Computed values

VMgO2 (R-3m) (temperature: 300) was studied in r2SCAN+U, where its four-phonon contribution to the total scattering rate of heat-carrying phonons at 300 K (BTE, r2SCAN+U) equals 14.9 % and its MFP above which phonons contribute half of κ_L at 300 K from the Boltzmann transport equation with r²SCAN+U equals 35.9 nm. Mg4VO5 (R-3m) (temperature: 300) was studied in r2SCAN+U, where its four-phonon contribution to the total scattering rate of heat-carrying phonons at 300 K (BTE, r2SCAN+U) equals 8.1 %, its MFP above which phonons contribute half of κ_L at 300 K from the Boltzmann transport equation with r²SCAN+U equals 22.7 nm and its increase in κ_L for isotopically pure versus natural material at 300 K in r2SCAN+U equals 9.4 %.